Computed values

[PBE] tetragonal NiSc2Sb2 (I-42d, no. 122): total spin moment = 0.00 μB per formula unit
[PBE] orthorhombic NiCo2Mn (Pmma, no. 51) (remark: another spin order may be lower): magnetic moment per formula unit = 5.19 μB
[TM] orthorhombic TiCrBr5 (Immm, no. 71) (remark: another spin order may be lower): total magnetic moment = 5.00 μB/formula unit
[r²SCAN] tetragonal Pt3PdSe4 (P42/m, no. 84): total magnetic moment per formula unit = 0.00 μB
[PBEsol] rutile molybdenum dioxide (P42/mnm, no. 136): net moment per formula unit = 1.85 μB
[r²SCAN] Mn2OsGe5 (P-4n2): magnetic moment = 0.60 μB/formula unit
[PBEsol] Nb2TiO6 (P-3m1) (remark: doubtful): total spin moment per formula unit = 0.29 μB
[PBE] Li3Ba4Co2P6 (Cmcm) (remark: another spin order may be lower): net magnetic moment = 0.81 μB/formula unit